DFT results

Sc5TeSe4 (space group Immm, #71) by r2SCAN meta-GGA => unit cell volume 427.8 Å³, number of formula units Z 2
Ag3MgLi2 (space group P-3m1, #164) by GGA-PBEsol => unit cell volume 96.20 Å³, number of formula units Z 1
TiZr2HfO8 (space group C222, #21) by MACE-MPA-0+D3(BJ) (machine-learned potential) => unit cell volume 331.2 Å³, number of formula units Z 2, volume per atom 13.80 Å³
NbS2 (space group P42/mnm, #136) by GGA-PBEsol => unit cell volume 118.3 Å³, number of atoms in the cell 6, volume per atom 19.72 Å³